DFT results

## TlBaPrSc2Se2S4 (space group Cc)
DFT (r2SCAN) results
unit cell volume (Z = 4): 1122 Å³

## Cd2Zn3S2Se3 (space group R3m)
Stillinger-Weber (force field) results
unit cell volume (hexagonal axes, 30 atoms): 705.7 Å³
volume per atom: 23.52 Å³

## β-MgCl2 (space group P-3m1, No. 164)
vdW-DF-cx results
unit cell volume: 67.71 Å³
number of formula units Z: 1

## BaSrTi2O6 (space group Fm-3m)
DFT (r2SCAN) results
volume of the conventional unit cell (40 atoms): 495.8 Å³

## CuAu3Ag2In4Sn2 (space group Fmm2)
PET-MAD-S 1.6 (machine-learned potential) results
volume of the unit cell: 1068 Å³
number of formula units Z: 4

## orthorhombic PdHfO4 (palladium hafnium oxide) (space group Pca21, No. 29)
DFT (r2SCAN) results
unit cell volume: 785.5 Å³
number of atoms in the cell: 72
volume per atom: 10.91 Å³

## trigonal PbCdSnSe3 (lead cadmium tin selenide) (space group P3m1, No. 156)
hybrid DFT (HSE06) results
volume of the unit cell: 159.0 Å³
number of formula units Z: 1

## Hf3Ni2AuZn3 (space group P-62m)
DFT (r2SCAN) results
unit cell volume: 143.6 Å³
number of formula units Z: 1

## rhombohedral BiAt3 (space group R-3, No. 148)
HSE06+D3(BJ) results
volume of the conventional unit cell (hexagonal axes, 24 atoms): 1007 Å³
volume per atom: 41.95 Å³

## SbSeCl (space group R3m)
rev-vdW-DF2 results
unit cell volume (hexagonal axes, 9 atoms): 255.9 Å³
volume per atom: 28.44 Å³

## rhombohedral Fe2ScVO6 (iron scandium vanadium oxide) (space group R3, No. 146)
r2SCAN+U results
conventional cell volume (hexagonal axes, Z = 3): 318.9 Å³

## cubic EuO (europium oxide) (space group Fm-3m, No. 225)
DFT (r2SCAN) results
conventional cell volume (8 atoms): 128.6 Å³

## tetragonal intermetallic LaPdAuSn2 (space group P4/nmm, No. 129)
PET-MAD-S 1.6 (machine-learned potential) results
unit cell volume (10 atoms): 233.6 Å³

## Mn2Co5Sn (space group Amm2)
DFT (r2SCAN) results
unit-cell volume: 201.0 Å³
number of atoms in the cell: 16

## orthorhombic Ag2SiTe3 (space group Cmc21, No. 36)
DFT (r2SCAN) results
unit cell volume (Z = 4): 731.8 Å³
volume per atom: 30.49 Å³

## C15 Rh2Lu (space group Fd-3m, No. 227)
DFT (r2SCAN) results
unit cell volume: 407.8 Å³
number of formula units Z: 8
volume per atom: 16.99 Å³

## orthorhombic Y2GaN3 (yttrium gallium nitride) (space group Pnma, No. 62)
DFT (r2SCAN) results
unit cell volume (24 atoms): 311.0 Å³

## η-Sn4Au (space group Ccce, No. 68)
MACE-MPA-0 (machine-learned potential) results
unit cell volume: 524.1 Å³
number of formula units Z: 4
volume per atom: 26.20 Å³

## monoclinic Cd3MgS2Se2 (space group Pm, No. 6)
SCAN+rVV10 results
unit cell volume: 207.7 Å³
number of formula units Z: 1

## cubic YScN2 (yttrium scandium nitride) (space group Fd-3m, No. 227)
DFT (r2SCAN) results
volume of the unit cell (Z = 16): 832.6 Å³

## monoclinic C6H2Br4 (space group P21/c, No. 14)
DFT (LDA) results
unit cell volume: 395.0 Å³
number of atoms in the cell: 24

## tetragonal Zr3AuO (zirconium gold oxide) (space group P4/mmm, No. 123)
DFT (r2SCAN) results
conventional cell volume (Z = 1): 86.60 Å³
volume per atom: 17.32 Å³

## cubic intermetallic ScNi4In (space group F-43m, No. 216)
DFT (r2SCAN) results
unit cell volume: 319.2 Å³
number of atoms in the cell: 24
volume per atom: 13.30 Å³

## orthorhombic IrPS (space group Pmn21, No. 31)
DFT (r2SCAN) results
unit cell volume: 93.72 Å³
number of atoms in the cell: 6